Calculated properties

[DFT (r2SCAN)] inverse Heusler Fe2RhGe: magnetic moment at the Rh site = 0.39 Bohr magnetons, magnetic moment at the Ge site = -0.05 Bohr magnetons
[r2SCAN+U+rVV10] Tutton salt K2Cu(SO4)2·6H2O (remark: the magnetic order is undecided): net spin moment = 0.03 Bohr magnetons per atom